DFT results

- monoclinic Ga6In2CdZn3Sr3 [C2, no. 5]: DFT (r2SCAN) unit-cell volume (Z = 2) 661.9 Å³
- triclinic V3Tc2F15 (vanadium technetium fluoride) [P1, no. 1]: r²SCAN+U cell volume 259.4 Å³, number of formula units Z 1
- tetragonal NbMo2Al intermetallic [P4/mmm, no. 123]: DFT (LDA) conventional cell volume 62.05 Å³, number of atoms in the cell 4
- tetragonal ZnHg2SeTe2 [I-4m2, no. 119]: DFT (LDA) volume of the conventional unit cell (Z = 2) 356.9 Å³
- monoclinic K3ScCr2S6 (potassium scandium chromium sulfide) [C2/m, no. 12]: DFT (r2SCAN) volume of the unit cell 510.2 Å³, number of atoms in the cell 24, volume per atom 21.26 Å³
- tetragonal Pd2AgSn intermetallic [P4/mmm, no. 123]: DFT (r2SCAN) (remark: doubtful: it relaxed to a cell whose proportions differ from the given one's by over 8%) unit cell volume 67.59 Å³, number of formula units Z 1, volume per atom 16.90 Å³
- perovskite barium zirconium sulfide: r²SCAN+rVV10 unit cell volume 497.8 Å³, number of formula units Z 4
- rhombohedral SbInS3 [R3c, no. 161]: HSE12s unit cell volume (hexagonal axes, Z = 6) 763.8 Å³